| crystal | symmetry | theory | remark | result |
|---|---|---|---|---|
| orthorhombic MgP2 | Pna21 | r2SCAN+rVV10 | - | V/N 22.9 Å³/atom |
| Ra6Po5 | C2/m | r2SCAN+rVV10 | One compound that might be among its lowest competing phases, Ra3Po2 (structure by analogy, space group I-42d, with 40 atoms in its primitive cell), went uncalculated, so the energy above the hull may be too low | energy above the ground-state hull 52 meV/atom |
| triclinic Ba2Sn3Bi4 | P-1 | r2SCAN+rVV10 | - | average Ba Bader charge 1.24 e; average Sn Bader charge -0.20 e; average Bi Bader charge -0.48 e |
| Ca3SeC3 | Cmmm | DSH | - | computed band gap 1.50 eV |